crystal	space group	functional	remark	net moment [μB/formula unit]
Nb2Ru2Ir	I4/mmm	r2SCAN	-	0.00
α-pentatantalum trisilicide	-	r2SCAN	-	0.00
G-phase Al$_{12}$Mn	-	r2SCAN	-	0.00
Mn$_{2}$GeSi$_{2}$	Pcca	r2SCAN	-	0.00
mercury ferrite (HgFe$_{2}$O$_{4}$)	Fd-3m	r2SCAN+U	-	0.00
gamma′-tetranickel nitride	-	PBEsol	-	1.4
NiWO4	P2/c	r2SCAN	not the ground state	2.00
Co$_{13}$Mn$_{6}$Lu$_{5}$	R-3m	PBE	another spin order may be lower	23.69
Cd$_{3}$Sm	R-3m	r2SCAN	4f moments left out	0.00
Pd$_{2}$Cs$_{2}$TeSe$_{4}$	Fmmm	r2SCAN	-	0.00
InPd$_{5}$Y	Cmmm	r2SCAN	-	0.00
Mo$_{2}$SeS$_{3}$	P3m1	r2SCAN+rVV10	-	0.00
Cd$_{4}$S$_{7}$	R3	r2SCAN	-	0.00
NaGaOS	Cmcm	r2SCAN+rVV10	-	0.00
AuCo$_{3}$Zr$_{6}$Hf$_{2}$	C222	r2SCAN	-	0.00
rock-salt SnSe	Fm-3m	PBEsol	-	0.00
ThCr2Si2-type Co$_{2}$SrSi$_{2}$	I4/mmm	r2SCAN	-	0.00
W(PO4)F	C2/c	r2SCAN+U	-	0.00
Pd$_{6}$MnNb	P4/mmm	r2SCAN	-	4.66
Mo$_{2}$Bi$_{6}$TeO$_{18}$	P1	r2SCAN	-	0.00
NbMg$_{2}$Na$_{3}$O$_{6}$	C2/m	r2SCAN	-	0.00
PdCuAgO$_{2}$	I4/mmm	r2SCAN	-	0.00
cerium tritelluride (CeTe$_{3}$)	Cmcm	optB88-vdW	in its own antiferromagnetic order	0.00
PrOF	P4/nmm	PBEsol+SOC	another spin order may be lower	1.95
V12PtAl3	Pmmm	r2SCAN	-	0.00
plutonium dodecaboride (PuB$_{12}$)	Fm-3m	HSE06	other calculations of this phase find no net moment	4.63
V$_{2}$TaS$_{6}$	R-3	v2-sregTM	another spin order may be lower	2.87
TaMoO$_{10}$P$_{2}$	P4/n	r2SCAN	the magnetic order is undecided	1.00
SnGa$_{2}$NiO$_{6}$	R3	r2SCAN+U	-	0.00
HfCa$_{2}$N$_{2}$	R-3m	r2SCAN+rVV10	-	0.00
Pt$_{7}$Ni$_{9}$	R-3m	r2SCAN	-	9.50
SnLi$_{2}$F$_{4}$	C2/m	r2SCAN+rVV10	-	0.00